r²SCAN + SOC predicts that Cd2P3I (space group C2/c) has a valence spin splitting of 0.00 meV, a valence spin splitting coefficient α of 0.00 eV Å, a conduction spin splitting of 0.00 meV and a conduction spin splitting coefficient α of 0.00 eV Å.

r²SCAN + SOC predicts that Mg2GaPN4 (space group Pmn21) has a valence spin splitting of 0.00 meV and a conduction spin splitting of 0.00 meV.